Simulation summary

| crystal | symmetry | case | functional | remark | result |
|---|---|---|---|---|---|
| LaBiIn2O6 | Pmn21 | +1% biaxial strain in the (010) plane, other dimensions held | GGA-PBEsol | - | strong-absorption onset (α = 10 μm⁻¹) 3.217 eV; reflectance R at λ = 589 nm 19.91 %; n(589 nm) 2.611; 589 nm extinction coefficient 0.000; n(193 nm) 1.979; 193 nm extinction coefficient 1.405 |
| Gd3FeAlS7 | P63 | - | r²SCAN | - | root mean square atomic displacement (Gd, ∥ c, 298 K) 0.095 Å; u_rms of Gd perpendicular to c at 298 K 0.095 Å; root mean square atomic displacement (Fe, ∥ c, 298 K) 0.095 Å; u_rms of Fe perpendicular to c at 298 K 0.118 Å; root mean square atomic displacement (Al, ∥ c, 298 K) 0.079 Å; u_rms of Al perpendicular to c at 298 K 0.094 Å |
| Sr3BiAs | Pmmn | - | r²SCAN+rVV10 | - | As 4p PDOS per atom integrated over occupied states 5.0; DOS-weighted average of E − E_VBM over occupied As 4p states -1.35 eV |
| La2Ir5P2 | P4/mmm | - | r²SCAN | - | La 5d projected DOS at the Fermi level (states/eV per La atom) 0.14; La 4f projected DOS at the Fermi level (states/eV per La atom) 0.028; Ir 5d projected DOS at the Fermi level (states/eV per Ir atom) 0.26; P 3p projected DOS at the Fermi level (states/eV per P atom) 0.11 |
| 4H-barium rhodate | - | - | r²SCAN | - | maximum on-site magnetic moment 0.53 Bohr magnetons; J_s 0.17 T; magnitude of the spin polarization at the Fermi level 98 %; energy of the lowest non-ferromagnetic order relative to the ferromagnetic state 17 meV per magnetic atom |
| Y4Ir3Ag | R-3m | - | r²SCAN | - | unscreened Drude plasma frequency ħω_p 4.57 eV; energy of the lowest-lying plasmon 10.62 eV; plasmonic figure of merit −ε′/ε″ at 633 nm 0.47; solar absorptance of an opaque sample 40 %; luminous transmittance of a 10 nm thick film 39 %; hyperbolic spectral bandwidth Δ(ħω) 0.00 eV |
| Ca2Cu4GeSb3 | P-4m2 | - | r²SCAN | - | density of states at the Fermi level with spin-orbit coupling 0.28 per eV per atom |
| V3Al | Pm-3n | - | r²SCAN+rVV10 | - | maximum on-site magnetic moment 1.04 Bohr magnetons; J_s 0.00 T; magnitude of the spin polarization at the Fermi level 0.00 %; energy of the lowest non-ferromagnetic order relative to the ferromagnetic state -8.3 meV per magnetic atom |
| InP | F-43m | Se migration by the vacancy mechanism, zinc-blende, on P's site, paired with a vacancy of P, charge +2 | HSE | The guest and the vacancy have formal charges of one sign, so they may repel, and be kept together only by the definition | 3D migration barrier 2.43 eV; max. E_TS over solute jumps 2.07 eV |
| TiMo4Al | C2/m | -0.75% uniaxial strain along [001] | r²SCAN | - | largest Mo–ligand distance in the first coordination shell 3.278 Å; average Poisson strain 0.213 % |
| Sc4FeSeS2 | P2/m | - | r²SCAN | - | heat of formation -1.40 eV/atom |
| Ti5AlPb2 | I4/mcm | - | r²SCAN | - | heat of formation -0.24 eV/atom |